Simulation summary

- rhombohedral B3NO6Si2 (#155): G0W0 from r2SCAN calculated smallest direct gap from G0W0 with spin-orbit coupling 8.41 eV, calculated energy difference between the lowest direct and fundamental quasiparticle gaps (G₀W₀ including spin–orbit coupling) 0.18 eV
- monoclinic Na5AuO4 (sodium gold oxide) (#12), at 600 K: r2SCAN meta-GGA frequency at which the normalised accumulated lattice thermal conductivity reaches 50% 60 1/cm, frequency at which the normalised accumulated lattice thermal conductivity reaches 90% 200 1/cm
- triclinic Ag2BGaO4 (#2): r2SCAN meta-GGA total magnetic moment per atom 0.0 μ_B/atom
- rhombohedral RaNiBr6 (radium nickel bromide) (#166): r2SCAN meta-GGA (remark: without LO-TO splitting) top zone-centre optical mode 261 1/cm
- hexagonal La7Ir5In6Ge3 (lanthanum iridium indium germanide) (#174): r2SCAN meta-GGA electric field gradient V_zz at Ge 8.33 ×10²¹ V/m², Ge quadrupolar coupling magnitude 39.5 MHz, highest nuclear quadrupole resonance frequency of germanium 6.56 MHz
- monoclinic CaLa3C (calcium lanthanum carbide) (#14): r2SCAN meta-GGA average Bader charge of Ca 0.69 e, average Bader charge of La 0.44 e, average Bader charge of C -2.00 e
- triclinic S27Sb17 (#1), recoil-free γ-ray resonance absorption by antimony-121: r2SCAN+rVV10 average isomer shift relative to InSb -5.60 mm/s
- Rb2BeO2 (Ibam): r2SCAN meta-GGA (remark: without LO-TO splitting) top zone-centre optical mode 784 1/cm
- orthorhombic CaNb2O4 (calcium niobium oxide) (#57): HSE06 hybrid DFT calculated band-gap energy 2.1 eV
- monoclinic Pd-Co-Ni compound Pd2Co8Ni (#12): PET-OMat-S (machine-learned potential) (remark: without LO-TO splitting) top zone-centre optical mode 249 1/cm
- triclinic C7H10I2N2OSe (#2): r2SCAN+rVV10 electron band mass 5.50 m_e
- cubic Sc2O3 (Ia-3), Al on Sc's site next to interstitial H: HSE06 hybrid DFT (remark: Al_Sc–H_i(-1) is lower with its parts further apart) metastable E(0/-1) - E_VBM 2.26 eV, metastable E_CBM - E(0/-1) 3.43 eV
- rhombohedral Ba2SrWO6 (barium strontium tungsten oxide) (#148): r2SCAN meta-GGA electron Fröhlich coupling constant 3.23, binding energy of the electron polaron 190 meV, polaron mass for electrons 1.9 m_e, average energy of the polar longitudinal-optic modes 56 meV
- tetragonal ThFe4P2 (thorium iron phosphide) (#136): r2SCAN meta-GGA mass density 8.47 g/cc, energy relative to competing phases 58 meV/atom, cohesive energy (E_coh) 5.07 eV per atom, D(E_F) 0.44 per eV per atom
- orthorhombic ZnBe2S3 (zinc beryllium sulfide) (#43), Zn vacancy: HSE06 hybrid DFT E(0/-1) - E_VBM 1.04 eV, E_CBM - E(0/-1) 3.06 eV, E(-1/-2) - E_VBM 1.26 eV, E_CBM - E(-1/-2) 2.84 eV
- rhombohedral GaO12P3Zr2 (#167), (11-20) surface plane, terminated by 2 O over half a plane of O, P, half a plane of O, 2 P, 2 O and 4 O: r2SCAN meta-GGA specific surface energy 1.4 J m-2